DFT results

Within DFT-PBE, BeMgZnTe3 (P3m1, #156) is found to have a formation energy per atom of -0.51 eV per atom. Within a learned potential, quasi-harmonic to first order, on a structure that the potential relaxed and DFT didn't, YCuAl (P-62m, #189) is found to have a direction-averaged linear CTE at 300 K (MLIP) of 13.1 ×10⁻⁶ K⁻¹, an average linear CTE (300–1000 K, MLIP) of 13.6 ×10⁻⁶ K⁻¹, a MLIP-predicted mode-averaged Gruneisen parameter at T = 300 K of 1.61, a thermal pressure coefficient at 300 K from a machine-learning potential of 3.31 MPa/K, an a-axis CTE at 300 K (MLIP) of 12.0 ×10⁻⁶ K⁻¹ and a b-axis CTE at 300 K (ML potential) of 12.0 ×10⁻⁶ K⁻¹. Within DFT (r2SCAN), CsAg (Fm-3m) is found to have a formation energy per atom of 0.17 eV per atom. ScGaPAs (R3m, #160) was studied in DFT (LDA), where its minimum optical phonon frequency ω_min at the Γ point (imaginary modes negative) equals 43.47 cm⁻¹.